When PbTaCSn (P3m1) is calculated with DFT-PBEsol, the conventional cell volume (4 atoms) is 84.61 Å³.

When InAl3As3Sb (P3m1) is calculated with BEEF-vdW, the conventional cell volume is 215.3 Å³, the number of formula units Z is 1 and the volume per atom is 26.91 Å³.

When zircon ErVO4 is calculated with BEEF-vdW, the conventional cell volume (Z = 4) is 323.3 Å³.

We ran SevenNet-l3i5 (machine-learned potential) on NiCu6Al (R-3m) and found that its conventional cell volume (hexagonal axes) is 287.9 Å³, its number of formula units Z is 3 and its volume per atom is 12.00 Å³.

We ran DFT-PBEsol on Rb2Ni3S4 (Fmmm) and found that its conventional cell volume is 777.1 Å³, its number of formula units Z is 4 and its volume per atom is 21.59 Å³.

We ran DFT (LDA) on PdSi (P213) and found that its conventional cell volume is 110.5 Å³ and its number of atoms in the cell is 8.

We ran PET-OMat-S (machine-learned potential) on SrPt2GaGe (P4/nmm) and found that its conventional cell volume (Z = 2) is 201.6 Å³.

We ran DFT-PBEsol on Cd2SiMoO7 (Cm) and found that its conventional cell volume (Z = 2) is 302.1 Å³.

We ran DFT (r2SCAN) on Ca2LaInTe4 (Cmmm) and found that its conventional cell volume is 559.5 Å³ and its number of atoms in the cell is 16.

We ran PET-OMAD-S (machine-learned potential) on ZrTi6SnSi3 (R3m) and found that its conventional cell volume (hexagonal axes) is 535.2 Å³ and its number of formula units Z is 3.

We ran hybrid DFT (HSE06) on Lu2S (P63mc) and found that its conventional cell volume is 143.1 Å³ and its number of atoms in the cell is 6.

When B4As3Sb (Cm) is calculated with AM05, the conventional cell volume is 238.6 Å³ and the number of atoms in the cell is 16.